{"compound": "Gd3IrGa2AlGe2", "space_group": "Amm2", "method": "r2SCAN meta-GGA", "Al quadrupolar coupling constant CQ (absolute value) [MHz]": 12.7, "highest Al NQR frequency [MHz]": 3.75, "zz component of the Ge electric-field-gradient tensor in its principal axis system [×10²¹ V/m²]": -11.9, "asymmetry parameter of the electric field gradient at Ge": 0.26, "Ge quadrupolar coupling constant CQ (absolute value) [MHz]": 56.3, "highest Ge NQR frequency [MHz]": 9.34}
{"compound": "IrTa2Ti2", "space_group": "#139", "method": "r2SCAN meta-GGA", "Ta quadrupolar coupling constant CQ (absolute value) [MHz]": 1181, "highest Ta NQR frequency [MHz]": 253}
{"compound": "VHCl4", "space_group": "#15", "method": "r²SCAN+U+rVV10", "H quadrupolar coupling constant CQ (absolute value) [MHz]": 0.037, "highest H NQR frequency [MHz]": 0.028}
{"compound": "VZrKO5", "space_group": "#15", "method": "r2SCAN meta-GGA", "Zr quadrupolar coupling constant CQ (absolute value) [MHz]": 96.0, "highest Zr NQR frequency [MHz]": 28.2, "zz component of the V electric-field-gradient tensor in its principal axis system [×10²¹ V/m²]": -1.45, "asymmetry parameter of the electric field gradient at V": 0.11, "V quadrupolar coupling constant CQ (absolute value) [MHz]": 1.82, "highest V NQR frequency [MHz]": 0.390}
{"compound": "Na2Co2MnO6", "space_group": "C2/m", "method": "r²SCAN+U", "Co quadrupolar coupling constant CQ (absolute value) [MHz]": 13.3, "highest Co NQR frequency [MHz]": 2.65, "zz component of the Mn electric-field-gradient tensor in its principal axis system [×10²¹ V/m²]": 2.13, "asymmetry parameter of the electric field gradient at Mn": 0.68, "Mn quadrupolar coupling constant CQ (absolute value) [MHz]": 17.0, "highest Mn NQR frequency [MHz]": 4.74}
{"compound": "IrPdZnIn", "space_group": "Pmmm", "method": "r2SCAN meta-GGA", "Zn quadrupolar coupling constant CQ (absolute value) [MHz]": 11.7, "highest Zn NQR frequency [MHz]": 3.46, "zz component of the In electric-field-gradient tensor in its principal axis system [×10²¹ V/m²]": 8.69, "asymmetry parameter of the electric field gradient at In": 0.04, "In quadrupolar coupling constant CQ (absolute value) [MHz]": 162, "highest In NQR frequency [MHz]": 27.0}
{"compound": "Pd3La3Te4", "space_group": "#220", "method": "r²SCAN+rVV10", "Pd quadrupolar coupling constant CQ (absolute value) [MHz]": 44.8, "highest Pd NQR frequency [MHz]": 13.5, "zz component of the Te electric-field-gradient tensor in its principal axis system [×10²¹ V/m²]": -17.6, "asymmetry parameter of the electric field gradient at Te": 0.00}
{"compound": "In2CuTi", "space_group": "#123", "method": "r2SCAN meta-GGA", "Cu quadrupolar coupling constant CQ (absolute value) [MHz]": 12.5, "highest Cu NQR frequency [MHz]": 6.25, "zz component of the In electric-field-gradient tensor in its principal axis system [×10²¹ V/m²]": 12.5, "asymmetry parameter of the electric field gradient at In": 0.27, "In quadrupolar coupling constant CQ (absolute value) [MHz]": 233, "highest In NQR frequency [MHz]": 38.5}